Calculated properties

Task: estimate the DFT (r2SCAN) result for orthorhombic Hf3 Mo1 N4 (Pmn2_1).
Answer: unit cell volume (Z = 2) 182.7 Å³

Q: What does DFT (r2SCAN) give for monoclinic N7 Ni1 Ti6 (P2_1/m)?
A: The unit cell volume is 279.7 Å³ and the number of formula units Z is 2.

Q: What does r2SCAN+U give for triclinic Li5 Mn4 O10 (P1)?
A: The unit cell volume is 167.2 Å³ and the number of atoms in the cell is 19.

Task: estimate the DFT (r2SCAN) result for rhombohedral N2 Se2 Zr3 (R-3m).
Answer: volume of the unit cell (hexagonal axes) 362.9 Å³, number of atoms in the cell 21 and volume per atom 17.28 Å³

Q: What does DFT (r2SCAN) give for tetragonal Fr1 Li1 Po1 (P4/nmm)?
A: The cell volume is 237.0 Å³, the number of atoms in the cell is 6 and the volume per atom is 39.50 Å³.

Task: estimate the DFT (r2SCAN) result for monoclinic O8 Os1 Rb1 V2 (C2/m).
Answer: cell volume V (24 atoms) 401.8 Å³

Task: estimate the OFR2 result for Hf4GaGeC2 (P-6m2).
Answer: unit cell volume (Z = 1) 126.1 Å³

Task: estimate the DFT (r2SCAN) result for cubic Mg3 Rh1 Sr1 (Pm-3m).
Answer: unit-cell volume (Z = 1) 128.7 Å³ and volume per atom 25.74 Å³

Task: estimate the PET-OMAD-S (machine-learned potential) result for rhombohedral Cd5 S1 Se5 Zn1 (R3).
Answer: cell volume (hexagonal axes, Z = 3) 954.9 Å³

Q: What does DFT (r2SCAN) give for trigonal ordered In0.25Ga0.75P (P3m1)?
A: The unit-cell volume (8 atoms) is 172.0 Å³.

Q: What does DFT (r2SCAN) give for orthorhombic Ir1 Se2 (Pnma)?
A: The unit cell volume (24 atoms) is 475.7 Å³.

Task: estimate the r2SCAN-L result for cubic Mg1 Rh2 V1 (Fm-3m).
Answer: volume of the unit cell (16 atoms) 227.5 Å³ and volume per atom 14.22 Å³

Q: What does GFN1-xTB (tight binding) give for Ga2TiO5 (C2/c)?
A: The unit cell volume is 319.6 Å³ and the number of atoms in the cell is 32.

Task: estimate the HSE06+D3(BJ) result for trigonal Hf1 Pt1 S1 Se3 (P3m1).
Answer: unit cell volume (Z = 1) 128.4 Å³

Q: What does rVV10 give for monoclinic Cd1 Cl2 Mg1 (C2/m)?
A: The volume of the unit cell is 210.6 Å³, the number of formula units Z is 2 and the volume per atom is 26.32 Å³.

Q: What does PET-OMat-S (machine-learned potential) give for chalcopyrite AgInTe2?
A: The unit cell volume (Z = 4) is 561.3 Å³ and the volume per atom is 35.08 Å³.